Compound; Symmetry; Method; Result
TaNbWMo; Cmmm; PBEsol; "volume of the conventional unit cell 262.7 Å³; number of formula units Z 4"
Pb3Se4; Pbam; PET-MAD-S 1.6 (machine-learned potential); "unit-cell volume 428.7 Å³; number of atoms in the cell 14"